Simulation summary

compound; symmetry; theory; remark; result
B4Ge; R-3m; rVV10; -; "conventional cell volume (hexagonal axes, 45 atoms) 445.3 Å³; volume per atom 9.895 Å³"
TiMo2Zr6N3; C2/m; PET-OMat-S (machine-learned potential); -; "conventional cell volume 403.1 Å³; number of formula units Z 2; volume per atom 16.80 Å³"
rock-salt LaSb; Fm-3m; PBEsol; -; "conventional cell volume 268.8 Å³; number of atoms in the cell 8"
GeSc2Te4; I-4m2; r2SCAN; -; conventional cell volume (Z = 2) 409.0 Å³
Sc2ZrNiCu2Al2Ga; Amm2; PET-OMat-S (machine-learned potential); doubtful: it relaxed to a cell whose proportions differ from the given one's by over 8%; conventional cell volume (Z = 2) 295.4 Å³
SrCaZr2O6; Pmc2_1; PBEsol; -; "conventional cell volume 264.0 Å³; number of formula units Z 2; volume per atom 13.20 Å³"
SrAgBi; I41md; WC; -; "conventional cell volume 365.3 Å³; number of formula units Z 4; volume per atom 30.44 Å³"
Zn4SeS3F4; P1; r2SCAN+D3(BJ); -; "conventional cell volume (12 atoms) 228.9 Å³; volume per atom 19.08 Å³"